Calculated properties

At the hybrid DFT (HSE06) level, Ca_Al–Li_Al in aluminium nitride (remark: the host may rearrange around Ca_Al–Li_Al(+2); shallow levels aren't counted) shows a highest stable charge state q_max of 2 e.

At the r²SCAN and HSE06 level, the calcium manganese nitride Ca11Mn2N10 [Cm] shows an elastic stiffness C46 of -7.2 GPa.

At the DFT (r2SCAN) level, Sr2Cu4ZnSi3 [P-4m2] (remark: metallic, and in good metals electrons carry most of the heat) shows a ratio of bulk to shear moduli (K/G) of 1.85, a longitudinal wave speed c_L of 5.18 km/s, a speed of sound (transverse waves) of 2.90 km/s, a Debye velocity of 3.23 km/s, a Θ_D of 371 K and a minimum phonon thermal conductivity of 0.91 W m-1 K-1.

According to DFT (r2SCAN), AlSnIr2Fe2Ti2 [P-4m2] has a V/N of 14.1 Å3/atom.

At the r²SCAN + SOC level, the Zr-Co-Zn compound Zr5CoZn4 [P4/mmm] shows a cobalt orbital moment m_orb for S ∥ c of 0.055 μB and a m_L(Co) with spins along the a direction of 0.056 μB.

According to DFT (r2SCAN), the Ca-Pd-Sn compound Ca3Pd2Sn4 [C2/m] has a Drude plasma frequency of 3.21 eV, an RMS Fermi velocity of 4.63 ×10⁵ m/s, an interconnect figure of merit ρλ of 24.6 ×10⁻¹⁶ Ω m², a min. plasma freq. of 2.23 eV, a Drude plasma energy (maximum over directions) of 3.97 eV and a product of bulk resistivity and mean free path (ρ_0λ) along the optimal axis of 16.9 ×10⁻¹⁶ Ω m².

At the hybrid DFT (HSE06) level, MgHg4S5 [I-4m2] shows a calculated direct gap E_g^dir of 0.96 eV and a calculated band gap in the presence of spin-orbit coupling of 0.93 eV.

When KAuCl4 (P21/c) is measured, the density is 3.75 g/cm³ (monoclinic). According to r²SCAN+rVV10, potassium gold(III) chloride [P2_1/c] has a modulus of rigidity of 6.5 GPa, an E of 17.2 GPa, a transverse contraction ratio of 0.32, a D_calc of 3.88 g/cm³, a bulk modulus of 15.9 GPa and a universal anisotropy index A^U of 0.84.